G0W0 from r²SCAN, before the exciton gives CdAlSbSe [Pmn21] a computed G0W0 band gap without excitonic effects of 1.66 eV.